First-principles data

Experimentally, AgBi3S5 (C2/m) has a density of 6.8 g/cm³ (pavonite, calculated from X-ray cell).
Q: What does r2SCAN give for pavonite (AgBi3S5)?
A: The ρ is 6.60 g/cm^3, the E_hull (compound itself excluded from the hull) is -4 meV atom⁻¹ and the E_coh is 3.10 eV atom⁻¹.